DFT results

Q: What does PBEsol+DMFT give for rhombohedral lutetium rhodium oxide Lu3RhO (R-3c)?
A: The electronic heat capacity coefficient γ is 11.715 mJ/(mol K²).

Q: What does PBEsol+DMFT give for Ir2VAl (Fm-3m)?
A: The electronic heat capacity coefficient γ is 41.40 mJ/(mol K²).

Q: What does PBEsol+DMFT give for hexagonal intermetallic TaCo (P6_3/mmc)?
A: The electronic heat capacity coefficient γ is 6.724 mJ/(mol K²).

Q: What does PBEsol+DMFT give for orthorhombic intermetallic Co2Ni2AlSn (Pmc2_1)?
A: The electronic heat capacity coefficient γ is 32.016 mJ/(mol K²).

Q: What does PBEsol+DMFT give for orthorhombic tungsten titanium iridium oxide WTi2IrO8 (Cmm2)?
A: The electronic heat capacity coefficient γ is 7.10 mJ/(mol K²).

Q: What does PBEsol+DMFT give for orthorhombic intermetallic TiAu5 (Cmmm)?
A: The electronic heat capacity coefficient γ is 19.638 mJ/(mol K²).

Task: estimate the PBEsol+DMFT result for the (10-10) surface of CoAl5 (P-3m1) (9.7 Å film).
Answer: electronic heat capacity coefficient γ 11.610 mJ/(mol K²)

Q: What does PBEsol+DMFT give for tetragonal Al2 Fe1 Ir2 Mn1 Ti2 (P-4m2)?
A: The electronic heat capacity coefficient γ is 30.384 mJ/(mol K²).

Q: What does PBEsol+DMFT give for HfTiTa2Si2 (Fmm2)?
A: The electronic heat capacity coefficient γ is 6.822 mJ/(mol K²).

Task: estimate the PBEsol+DMFT result for triclinic intermetallic Co2Rh4Ni5 (P-1).
Answer: electronic heat capacity coefficient γ 114.3 mJ/(mol K²)

Task: estimate the PBEsol+DMFT result for trigonal titanium bismuth nitride Ti6Bi2N (P-3m1).
Answer: electronic heat capacity coefficient γ 36.270 mJ/(mol K²)

Task: estimate the PBEsol+DMFT result for orthorhombic platinum nickel boride PtNi2B (Cmcm).
Answer: electronic heat capacity coefficient γ 6.108 mJ/(mol K²)

Task: estimate the PBEsol+DMFT result for delta-VN.
Answer: electronic heat capacity coefficient γ 6.244 mJ/(mol K²)
As measured, it has a Sommerfeld coefficient of 8.6 mJ/(mol K²) (B1, low-temperature specific heat).

Task: estimate the PBEsol+DMFT result for Ti4C3O (Pm-3m).
Answer: electronic heat capacity coefficient γ 7.072 mJ/(mol K²)

Task: estimate the PBEsol+DMFT result for trigonal C6 Nb1 Si5 (P3m1).
Answer: electronic heat capacity coefficient γ 8.09 mJ/(mol K²)

Q: What does PBEsol+DMFT give for tetragonal iron nitride FeN (I4/mmm)?
A: The electronic heat capacity coefficient γ is 70.42 mJ/(mol K²).